Calculated properties

Crystal & Symmetry & Case & Theory & Remark & Result \\
\hline
NiPd6B & R-3 & u: 4.0, double counting: fixed, bands: pbesol, kelvin: 600 & PBEsol+DMFT at 600 K with U = 4 eV and a fixed double counting & - & spectral weight on magnetic ions normalised to the total at the poorer edge of the DMFT energy gap, assigned 0 if there is no gap or a broad band sets it 0.00 % \\
ZrIr3 (110) (Pm-3m) on top of BaTiO3 (11-20) (R3m) & - & - & r2SCAN+rVV10 & this method failed a lab check: work of separation & interface separation energy 1.95 J m⁻² \\
Mg4SnSe5 & R-3m, #166 & shear strain of +3.38% between the [0001] and [11-20] directions & HSE & - & theoretical direct band gap 1.989 eV; direction-averaged hole mass mh (harmonic mean) 0.580 m₀ \\
Zr2Ni2In(110) surface & Cmmm, #65 & 7.5-Å-thick slab & r²SCAN & - & mean nearest-neighbour distance 2.524 angstrom; slab thickness between the outermost nuclei 5.992 angstrom; minimum atomic pair distance r_min 2.416 angstrom \\
Ga2Al2B3As7 & I-4m2, #119 & - & PET-OMat-S (machine-learned potential) & - & ΔHf -0.1 eV/atom \\
MgZnGe2O6 & C2/c, #15 & - & r²SCAN & - & cv at 298 K 0.548 J g⁻¹ K⁻¹ \\
CrPaS4 & C2/c, #15 & - & HSE & - & theoretical energy gap 2.1 eV \\
In2CN2O2 & P63/mmc, #194 & - & SevenNet-l3i5 (machine-learned potential) & without LO-TO splitting & top zone-centre optical mode 2216 cm^-1 \\
Zn3MnSe4 & P-43m, #215 & - & r²SCAN & - & number of 3d electrons per zinc atom in filled states 10; occupied Zn 3d band center relative to the valence band maximum -6.72 eV; number of 3d electrons per manganese atom in filled states 5.4; occupied Mn 3d band center relative to the valence band maximum -2.55 eV; number of 4p electrons per selenium atom in filled states 5.0; occupied Se 4p band center relative to the valence band maximum -2.52 eV \\
TiTaC & C2/m, #12 & - & r²SCAN & - & DOS(EF) (with SOC) 0.52 per eV per atom; cohesive energy with SOC 7.28 eV/atom \\
Fe6BP & C2, #5 & - & r²SCAN & - & iron 3d density of states at the Fermi energy per eV per iron atom 0.59; boron 2p density of states at the Fermi energy per eV per boron atom 0.15; phosphorus 3p density of states at the Fermi energy per eV per phosphorus atom 0.20 \\
NiMn(PO4)2 & P21/m & - & r2SCAN+U & - & 44 component of the elastic stiffness tensor in Voigt notation 69.5 GPa; 55 component of the elastic stiffness tensor in Voigt notation 61.1 GPa; 66 component of the elastic stiffness tensor in Voigt notation 55.7 GPa; 15 component of the elastic stiffness tensor in Voigt notation 2.7 GPa; 25 component of the elastic stiffness tensor in Voigt notation 2.8 GPa; 35 component of the elastic stiffness tensor in Voigt notation 18.8 GPa \\
Ca4P2Te & Fd-3m, #227 & 300 K & r2SCAN+rVV10 & - & third- to second-order force ratio F3/F2 in percent at classical thermal displacements 21; four-phonon percentage of the total scattering rate of heat-carrying phonons 5; tunnelling contribution as a percentage of thermal conductivity 11 \\
Mg3Cu2Se5 & R-3m, #166 & - & SOGGA & - & D(E) averaged from about 0.2 eV below to about 0.2 eV above EF 0.653 states/eV per atom \\
amorphous Si21Sb13Te66 & - & - & r2SCAN+rVV10 & a learned potential made the glass; its conductivities tend to be high & Cahill minimum lattice thermal conductivity at 300 K 0.24 W/mK; high-temperature amorphous limit of thermal conductivity (Cahill–Pohl) 0.24 W/mK; longitudinal sound velocity 2.23 km s⁻¹; transverse acoustic velocity 1.21 km s⁻¹ \\
ordered Mg0.5Zn0.5S & P3m1, #156 & 300 K & r²SCAN & - & phonon frequency below which 50% of the heat is carried 53 cm^-1; phonon frequency below which 90% of the heat is carried 133 cm^-1 \\
KCuPuTeS2 & P21/m, #11 & - & r2SCAN+rVV10 & - & mean K Bader volume 20.9 Å³; mean Cu Bader volume 14.5 Å³; mean Pu Bader volume 19.5 Å³; mean Te Bader volume 41.9 Å³; mean S Bader volume 30.7 Å³ \\
P2SSe2 & C2/m, #12 & - & MS1 & doubtful: it includes the strain energy of another functional's geometry & ΔHf 0.1 eV/atom \\
Sn3GeO8 & Immm & - & r²SCAN & - & rms displacement u_rms of O along [100] at T = 298 K 0.061 angstrom; root-mean-square displacement of oxygen atoms along b at 298 K 0.076 angstrom; √⟨u_c²⟩ of O at 298 K 0.078 angstrom \\
FePt2 & I4/mmm & - & r²SCAN & - & bulk modulus B 234 GPa \\
bixbyite yttria & - & P substitutional on Y (P_Y), defect on 24d at 0.28, 0, 0.25, under the growth conditions where it forms most easily & r2SCAN with HSE06 band edges & further charges may be stable & energy of defect formation with the Fermi level at the gap centre 1.81 eV \\
Ti2Mn2RhIrGa2 & P-4m2, #115 & - & r²SCAN & - & magnitude of the spin contribution to the manganese magnetic moment in the presence of SOC 3.66 Bohr magnetons \\
HfTcSn & I4/mmm, #139 & - & r²SCAN & - & Drude plasma frequency 2.18 eV; rms electron group velocity at EF 2.99 ×10⁵ m/s; ρ0λ product 35.3 ×10⁻¹⁶ Ω m²; minimum plasma frequency 1.05 eV; maximum plasma frequency 2.57 eV; product of resistivity and electron mean free path along the most favourable axis 26.4 ×10⁻¹⁶ Ω m² \\
PbEr2S4 & Pnma & - & r²SCAN & 4f levels left out & pressure coefficient of the band gap dE_g/dP -12.2 meV/GPa; theoretical V(dE_g/dV) 0.73 eV; theoretical dE_g^dir/d ln V 2.00 eV; B 59.7 GPa \\
ZrTaTi2Ge2 & P4mm, #99 & - & GGA-PBEsol & - & bulk modulus B 158 GPa \\
PdIn3 & I-4 & - & r²SCAN & - & theoretical energy gap 0.0 eV \\
C16H19ClFN & P-1 & - & r2SCAN+rVV10 & - & V/N 9 A^3/atom \\
AgPt2Se4 & P2/m, #10 & - & r²SCAN & - & 44 component of the elastic stiffness tensor in Voigt notation 23.0 GPa; 55 component of the elastic stiffness tensor in Voigt notation 16.2 GPa; 66 component of the elastic stiffness tensor in Voigt notation 27.8 GPa; 15 component of the elastic stiffness tensor in Voigt notation -1.8 GPa; 25 component of the elastic stiffness tensor in Voigt notation -2.3 GPa; 35 component of the elastic stiffness tensor in Voigt notation 0.9 GPa \\
MoPtNi6 & Fmmm, #69 & - & r²SCAN & - & unit cell dimension a 5.212 angstrom; cell length b 7.052 angstrom; lattice constant c 10.16 angstrom; crystallographic density Dx 11.44 g cm⁻³; mean nearest-neighbour distance 2.475 angstrom; mean bond length at the Mo site for 12-fold coordination 2.559 angstrom \\
KZn4P2As & P4/mmm, #123 & - & MACE-MPA-0+D3(BJ) (machine-learned potential) & without LO-TO splitting & top zone-centre optical mode 308 cm^-1 \\
Ba3Zn2In2 & C2/m & - & r²SCAN & - & electric field gradient Vzz at Zn 6.34 ×10²¹ V/m²; ηQ(Zn) 0.45; absolute value of the nuclear quadrupole coupling constant of zinc 18.7 MHz; max. NQR freq. (Zn) 5.41 MHz; electric field gradient Vzz at In 13.3 ×10²¹ V/m²; ηQ(In) 0.55 \\
Zr6MoTe2 & P-62m, #189 & - & r²SCAN & - & number of 5p electrons per tellurium atom in filled states 4.2; Te 5p-band center vs. EF (occupied states) -5.11 eV \\